With r2SCAN, we obtain for Bi2MgSe4 (bismuth magnesium selenide) (#91) a cell volume V of 768.0 Å³ and a number of atoms in the cell of 28.
With r2SCAN, we obtain for CaMg5InGa (C2/c) a volume of the conventional unit cell of 759.4 Å³ and a number of formula units Z of 4.